Simulation summary

When Zn<sub>3</sub>GeO (space group Pm-3m, no. 221) is calculated with MACE-MPA-0 (machine-learned potential), the elastic constant C11 is 119.8 GPa, the elastic constant C12 is 88.92 GPa and the elastic constant C44 is -7.77 GPa. When K<sub>2</sub>GeI<sub>6</sub> (space group I4/m, no. 87) is calculated with PBEsol+D3 (remark: doubtful: the cell is unstable against strain in DFT), the elastic constant C11 is 23.72 GPa, the elastic constant C12 is 21.68 GPa, the elastic constant C13 is 15.36 GPa, the elastic constant C33 is 31.96 GPa and the elastic constant C44 is 8.05 GPa. When Hg<sub>5</sub>Cu<sub>3</sub> intermetallic (space group P4/mmm, no. 123) is calculated with r²SCAN (remark: doubtful: the cell is unstable against strain in DFT), the elastic constant C11 is 76.62 GPa, the elastic constant C12 is 80.43 GPa, the elastic constant C13 is 62.63 GPa, the elastic constant C33 is 71.03 GPa and the elastic constant C44 is -42.40 GPa.